Calculated properties

We ran r2SCAN on SrIrPdAl2 (space group P4/nmm) and found that its interband ε2 at 0.5 eV is 83, its interband ε2 at 0.75 eV is 44, its interband ε2 at 1 eV is 34, its interband ε2 at 1.25 eV is 25, its interband ε2 at 1.5 eV is 22 and its interband ε2 at 2 eV is 14.
When SrLaAgTeSe2 (space group Cmcm) is calculated with HSE06, the high-frequency dielectric constant ε∞ is 6.30, the optical refractive index is 2.51, the linear birefringence is 0.157, the reflectance in the transparent region below the gap is 0.185 and the electronic contribution to the polarizability is 27.3 Å³ per formula unit.
We ran r2SCAN with HSE06 band edges on the C(N) defect in LaMg2NbN4 (space group Pmn21) (2a site at x = 0, y = 0.14, z = 0.53, growth conditions giving the lowest defect formation energy) and found that its defect formation energy at mid-gap is 1.61 eV.
We ran r2SCAN on Na2Cd2GeSn (space group P-6m2) and found that its calculated density is 5.412 g/cm3, its mean nearest-neighbour (NN) spacing is 2.957 Å, its a is 4.855 Å, its unit cell dimension c is 6.948 Å and its ⟨dNN⟩ (Cd site, 3-fold coordination) is 2.803 Å.
When electrons in K2LiBO3 (space group C2) is calculated with r2SCAN + SOC, the S (300 K, doping 1e+18 cm⁻³) is -414 uV/K, the S (300 K, doping 1e+19 cm⁻³) is -223 uV/K and the S (300 K, doping 1e+20 cm⁻³) is -74 uV/K.
When Rb2Au2P2S6 (space group C2/m) is calculated with r2SCAN+rVV10, the mean atoms-in-molecules (AIM) charge on Rb is 0.84 e, the mean atoms-in-molecules (AIM) charge on Au is 0.11 e, the mean atoms-in-molecules (AIM) charge on P is 1.29 e and the mean atoms-in-molecules (AIM) charge on S is -0.75 e.
When tetragonal TaNi3 is calculated with PBEsol + SOC, the phonon energy ħω below which 50% of the resistivity ρ(77 K) arises is 18 meV.
We ran PBEsol on K3TaSeTe3 (space group R3m) (+0.8% uniaxial strain along [1-100]) (remark: without LO-TO splitting) and found that its highest phonon wavenumber at q = 0 (without LO–TO splitting) is 278 cm-1.
When MgPd8Zn2 (space group C2/m) is calculated with r2SCAN, the Bader volume averaged over Mg sites is 5.4 Å^3, the Bader volume averaged over Pd sites is 16.8 Å^3 and the Bader volume averaged over Zn sites is 11.1 Å^3.
When Na22Sb7S31 (space group P1) (element: Na, temperature: 600, vacancies: 2) is calculated with PET-OMat corrected by r2SCAN, by classical dynamics, the log₁₀ D*(Na) (value or upper bound, 600 K, 2% Na vacancies, MD with a DFT-corrected MLIP) is -4.96 cm²/s, the logarithm of the sodium ion conductivity (or its upper limit) at 600 K with 2% vacancies on the sodium sublattice is 0.04 log₁₀ of S/cm and the Arrhenius activation energy of sodium diffusivity with 2% of sodium sites unoccupied from MD simulations using a DFT-corrected machine-learning potential is 0.12 eV.
When SiGe(110)/AlP(110) is calculated with r2SCAN+rVV10 (remark: not checked against measurements), the Ev(film) - Ev(substrate) is 1.50 eV.
When the C(i)–Mg(Si) center in 4H-SiC (space group P63mc) is calculated with r2SCAN (remark: Mg_Si–C_i(+2) can rearrange into a lower defect; Mg_Si–C_i can rearrange into a lower defect), the E_bind ((Mg(Si)–C(i))^2+ from Mg(Si)^0 + C(i)^2+, energy released on pairing) is 2.26 eV.
When Fm-3m DyH2(111) on Ibam Ti6Ge5(011) is calculated with r2SCAN+rVV10, the work of interfacial separation is 1.90 J/m^2, the minimum atom–atom distance between film and substrate is 1.87 Å and the contact potential Vc is -1.29 eV.
When SrZn2F6 (space group C2/m) (ε_biax = -2.4% in the (001) plane) is calculated with PBEsol, the lowest Γ-point phonon frequency excluding acoustic modes (imaginary reported as negative) is 73.49 cm-1, the average electronic part of the relative permittivity is 2.299 and the direction-averaged n(0) is 1.516.
We ran HSE06 + SOC on free holes in Y2AgAuO4 (space group P-6m2) and found that its (PF/τ)_max (300 K) is 45 ×10¹⁰ W/(m K² s), its (PF/τ)_max (600 K) is 59 ×10¹⁰ W/(m K² s) and its (PF/τ)_max (900 K) is 67 ×10¹⁰ W/(m K² s).
When Ti6ZnBi (space group Pm-3) is calculated with r2SCAN, the DOS at EF is 1.31 per eV per atom.
When Ti2Ga2N (space group P-3m1) is calculated with r2SCAN, the calculated density is 5.90 g/cm3, the energy relative to competing phases is 49 meV atom⁻¹, the E_coh is 5.00 eV per atom and the density of states at the Fermi level is 0.42 per eV per atom.
We ran SevenNet-l3i5 (machine-learned potential) on ScTi (space group P-3m1) (4/4 superlattice) and found that its average volume per atom is 20.5 A^3/atom.
We ran r2SCAN+rVV10 on La4SnBiTe2 (space group P2/m) and found that its Te 5s orbital occupancy per atom is 1.6, its occupied Te 5s band centre relative to EF is -11.96 eV, its Te 5p orbital occupancy per atom is 4.5 and its occupied Te 5p band centre relative to EF is -3.72 eV.
We ran r2SCAN on BaVO2(PO4) (space group P21/c) (600 K) and found that its median free path ℓ of the phonons that carry heat is 7.9 nm, its median vg (heat carriers) is 2.4 km s⁻¹ and its median τph (heat carriers) is 3.2 ps.
We ran PET-OMat-S (machine-learned potential) on the Ba(Sr) defect in LiSr3IrO6 (space group R-3c) (1-in-12 replacement) and found that its substitution energy is 0.59 eV.
When free holes in α-alane (AlH3) is calculated with r2SCAN + SOC, the (PF/τ)_max (300 K) is 60 ×10¹⁰ W/(m K² s), the (PF/τ)_max (600 K) is 100 ×10¹⁰ W/(m K² s) and the (PF/τ)_max (900 K) is 120 ×10¹⁰ W/(m K² s).
We ran r2SCAN+rVV10 on Rb4Ce3BiTe8 (space group R-3m) and found that its magnetic moment at the Ce site is 1.04 Bohr magnetons.
We ran r2SCAN on BiSnF5 (space group C2/c) and found that its formation energy per atom is -2.43 eV per atom.